Simulation summary

| formula | symmetry | system | theory | remark | result |
|---|---|---|---|---|---|
| Sr3MoO6 | Cmc21 | - | HSE06 | - | calculated direct gap Eg^dir 2.83 eV; bandgap calculated with spin–orbit coupling (SOC) 2.79 eV |
| VNi₂TeSe₂ | #11 | - | r²SCAN+rVV10 | - | electronic DOS at the Fermi energy 0.47 per eV per atom |
| C₄H₄ILiO₅ | #14 | - | r²SCAN+rVV10 | - | mean Bader charge on lithium atoms 0.91 e; mean Bader charge on hydrogen atoms 0.50 e; mean Bader charge on carbon atoms 0.81 e; mean Bader charge on oxygen atoms -1.27 e; mean Bader charge on iodine atoms 0.20 e |
| ScF3 | Pm-3m | Mg on Sc's site | HSE06 | further charges may be stable | transition level ε(0/-) measured from the VBM 0.98 eV; transition level ε(0/-) measured down from the CBM 7.82 eV |